Calculated properties

formula	space group	method	permittivity at 633 nm (ε1)	permittivity at 633 nm (ε2)
ThIr$_{2}$	Fd-3m, no. 227	r²SCAN	11	34
BaPtAs	P-6m2	r²SCAN+rVV10	-5.7	7.9
Mg3Pd2Ga	Fd-3m	r²SCAN	-11	25
Y$_{3}$Ir$_{4}$Sn$_{4}$	Immm, no. 71	r²SCAN	1.9	13